Compound & Symmetry & Case & Functional & Remark & Result \\
\hline
copper cadmium germanium selenide (Cu$_{2}$CdGeSe$_{4}$) & Pmn2$_{1}$ & substitutional Mg impurity at the Cu site & r²SCAN with HSE06 band edges & - & charge-state transition level (1+/0) referenced to the VBM 0.93 eV; donor ionization energy (1+/0) 0.01 eV \\
zinc telluride (ZnTe) & - & Zn-on-Te antisite defect & r²SCAN+rVV10 with HSE06 band edges & - & charge-state transition level (2+/1+) referenced to the VBM 0.63 eV; charge-state transition level (2+/1+) under the CBM 1.69 eV; charge-state transition level (1+/0) referenced to the VBM 1.08 eV; donor ionization energy (1+/0) 1.24 eV; acceptor ionization energy (0/1-) 1.09 eV; charge-state transition level (0/1-) under the CBM 1.23 eV \\
calcium hafnium sulfide (CaHfS$_{3}$) & Pnma & S-site vacancy, 4c lattice site at (0.47, 0.25, 0.62) in reduced coordinates & HSE06 & further charges may be stable & charge-state transition level (2+/1+) referenced to the VBM 2.22 eV; charge-state transition level (2+/1+) under the CBM 0.12 eV \\
CuPt-ordered GaInP$_{2}$ & - & P self-interstitial & r²SCAN with HSE06 band edges & - & charge-state transition level (1+/0) referenced to the VBM 0.58 eV; donor ionization energy (1+/0) 0.90 eV; acceptor ionization energy (0/1-) 1.08 eV; charge-state transition level (0/1-) under the CBM 0.41 eV \\
cubic scandium(III) oxide & - & substitutional As impurity at the O site & r²SCAN with HSE06 band edges & further charges may be stable & charge-state transition level (3+/1+) referenced to the VBM 2.59 eV; charge-state transition level (3+/1+) under the CBM 3.10 eV; charge-state transition level (1+/1-) referenced to the VBM 3.49 eV; charge-state transition level (1+/1-) under the CBM 2.20 eV \\
WSr$_{3}$N$_{4}$ & Pmn2$_{1}$ & Sr self-interstitial & r²SCAN with HSE06 band edges & further charges may be stable & charge-state transition level (2+/0) referenced to the VBM 2.37 eV; charge-state transition level (2+/0) under the CBM 0.76 eV \\
corundum-type indium sulphide & - & S-site vacancy & DD-RSH-CAM & - & charge-state transition level (2+/1+) referenced to the VBM 1.55 eV; charge-state transition level (2+/1+) under the CBM 0.02 eV; charge-state transition level (1+/0) referenced to the VBM 1.57 eV; donor ionization energy (1+/0) 0.00 eV \\
alpha-quartz silicon dioxide & P3$_{2}$21 & pair made of an interstitial Cu atom and a substitutional Zr impurity at the Si site & HSE06 & - & charge-state transition level (2+/1+) referenced to the VBM 1.48 eV; charge-state transition level (2+/1+) under the CBM 6.31 eV \\
beta-NaFeO2-type magnesium tin nitride & - & Mg-on-Sn antisite defect & HSE06 & - & charge-state transition level (1-/2-) referenced to the VBM 1.30 eV; charge-state transition level (1-/2-) under the CBM 0.97 eV \\
BaZn(BO3)F & P-6 & Li on Zn's site & HSE06 & further charges may be stable & acceptor ionization energy (0/1-) 0.81 eV; charge-state transition level (0/1-) under the CBM 4.67 eV \\
Ga$_{7}$InO$_{12}$ & P-1 & substitutional F impurity at the O site, 2i site at (0.06, 0.27, 0.04) & r²SCAN with HSE06 band edges & - & charge-state transition level (1+/0) referenced to the VBM 3.90 eV; donor ionization energy (1+/0) 0.03 eV \\
C$_{8}$H$_{4}$F$_{3}$N & P2$_{1}$/c & substitutional O impurity at the F site, 4e Wyckoff site, (x, y, z) = (0.44, 0.51, 0.36) & HSE06 & - & charge-state transition level (1+/0) referenced to the VBM 0.31 eV; donor ionization energy (1+/0) 4.46 eV; acceptor ionization energy (0/1-) 1.95 eV; charge-state transition level (0/1-) under the CBM 2.82 eV \\
ZnCaBaP$_{2}$ & Cmc2$_{1}$ & Zn-site vacancy & DD-RSH-CAM & - & charge-state transition level (4+/2-) referenced to the VBM 0.28 eV; charge-state transition level (4+/2-) under the CBM 0.98 eV \\
TaMgLaSrO$_{6}$ & Pc & substitutional Li impurity at the Sr site & r²SCAN with HSE06 band edges & - & acceptor ionization energy (0/1-) 1.10 eV; charge-state transition level (0/1-) under the CBM 4.70 eV \\
Ga$_{2}$Ag$_{2}$Se$_{3}$S & C2 & Se-site vacancy, 4c lattice site at (0.24, 0.24, 0.27) in reduced coordinates & r²SCAN with HSE06 band edges & - & charge-state transition level (2+/0) referenced to the VBM 0.54 eV; charge-state transition level (2+/0) under the CBM 1.10 eV; acceptor ionization energy (0/1-) 1.30 eV; charge-state transition level (0/1-) under the CBM 0.34 eV \\
ZnErCsSe$_{3}$ & Cmcm & substitutional Ba impurity at the Cs site & HSE06 & 4f levels left out & charge-state transition level (1+/1-) referenced to the VBM 2.83 eV; charge-state transition level (1+/1-) under the CBM 0.22 eV \\
indium antimonate (InSbO$_{4}$) & P2$_{1}$/c & substitutional Pm impurity at the In site & r²SCAN with HSE06 band edges & 4f levels left out & charge-state transition level (1+/0) referenced to the VBM 0.56 eV; donor ionization energy (1+/0) 2.17 eV \\
GaInAg$_{2}$Te$_{4}$ & I-4 & substitutional N impurity at the Te site & r²SCAN+rVV10 with HSE06 band edges & - & acceptor ionization energy (0/1-) 0.04 eV; charge-state transition level (0/1-) under the CBM 1.09 eV \\
2H-molybdenum(IV) sulfide & - & pair made of a S-site vacancy and a substitutional Cl impurity at the S site & r2SCAN & Cl_S–v_S(+1) has its parts in two layers & charge-state transition level (1+/0) referenced to the VBM 0.12 eV \\
gallium(III) iodate (Ga(IO$_{3}$)$_{3}$) & P6$_{3}$ & interstitial Li atom & r²SCAN with HSE06 band edges & further charges may be stable & charge-state transition level (1+/0) referenced to the VBM 3.54 eV; donor ionization energy (1+/0) 1.37 eV \\
CaBa$_{3}$Si$_{2}$ & Ibam & substitutional La impurity at the Ba site, Wyckoff site 4a, x = 0, y = 0, z = 0.25 & DD-RSH-CAM & further charges may be stable & charge-state transition level (1+/0) referenced to the VBM 0.23 eV; donor ionization energy (1+/0) 0.00 eV \\
titanite-type CaGe$_{2}$O$_{5}$ & C2/c & substitutional Li impurity at the Ca site & DD-RSH-CAM & further charges may be stable & acceptor ionization energy (0/1-) 2.48 eV; charge-state transition level (0/1-) under the CBM 3.88 eV \\
YPSe$_{3}$S & P-1 & Se-site vacancy, 2i site at (0.12, 0.53, 0.77) & r²SCAN+rVV10 with HSE06 band edges & further charges may be stable & charge-state transition level (2+/1+) referenced to the VBM 0.11 eV; charge-state transition level (2+/1+) under the CBM 2.04 eV; charge-state transition level (1+/0) referenced to the VBM 0.55 eV; donor ionization energy (1+/0) 1.60 eV \\
ZnHgSe$_{2}$ & Pna2$_{1}$ & substitutional Li impurity at the Hg site & r²SCAN+rVV10 with HSE06 band edges & - & acceptor ionization energy (0/1-) 0.05 eV; charge-state transition level (0/1-) under the CBM 1.02 eV \\
Al$_{25}$Hf$_{12.5}$O$_{62.5}$ glass & - & interstitial C atom, mean value for the sites sampled & HSE06 & this method failed its lab check; a learned potential made the glass & charge-state transition level (3-/4-) referenced to the VBM 3.70 eV; charge-state transition level (3-/4-) under the CBM 2.03 eV; charge-state transition level (4+/2+) referenced to the VBM 2.47 eV; charge-state transition level (4+/2+) under the CBM 3.26 eV; charge-state transition level (2+/0) referenced to the VBM 3.65 eV; charge-state transition level (2+/0) under the CBM 2.08 eV \\
tetragonal strontium magnesium tungstate & - & substitutional Li impurity at the Sr site & r²SCAN with HSE06 band edges & - & acceptor ionization energy (0/1-) 0.88 eV; charge-state transition level (0/1-) under the CBM 3.58 eV \\
SnBa$_{3}$TeS$_{4}$ & Cmcm & substitutional Sb impurity at the Sn site & r²SCAN+rVV10 with HSE06 band edges & further charges may be stable & charge-state transition level (1+/1-) referenced to the VBM 1.55 eV; charge-state transition level (1+/1-) under the CBM 1.21 eV \\
β-zinc(II) oxalate & - & substitutional N impurity at the O site, 4e Wyckoff site, (x, y, z) = (0.2, 0.2, 0.82) & r²SCAN with HSE06 band edges & further charges may be stable & acceptor ionization energy (0/1-) 1.84 eV; charge-state transition level (0/1-) under the CBM 3.34 eV \\
Co$_{3}$YO$_{6}$ & C2/m & interstitial H atom & HSE06 & - & charge-state transition level (1+/0) referenced to the VBM 2.18 eV; donor ionization energy (1+/0) 1.99 eV \\
Bi4Ta2O11 & P-1 & Sn on Bi's site, site 2i at 0.07 0.05 0.32 & HSE06 & - & charge-state transition level (1+/1-) referenced to the VBM 1.73 eV; charge-state transition level (1+/1-) under the CBM 2.33 eV \\
Al2CS & I-42d & S vacancy & DD-RSH-CAM & further charges may be stable & charge-state transition level (2+/1+) referenced to the VBM 1.62 eV; charge-state transition level (2+/1+) under the CBM 1.29 eV; charge-state transition level (1+/0) referenced to the VBM 1.82 eV; donor ionization energy (1+/0) 1.08 eV \\
orthorhombic lanthanum yttriate & Pnma & substitutional Cl impurity at the O site, Wyckoff 8d, x = 0.19, y = 0.57, z = 0.69 & HSE06 & further charges may be stable & charge-state transition level (1+/0) referenced to the VBM 5.19 eV; donor ionization energy (1+/0) 1.14 eV; acceptor ionization energy (0/1-) 5.50 eV; charge-state transition level (0/1-) under the CBM 0.84 eV \\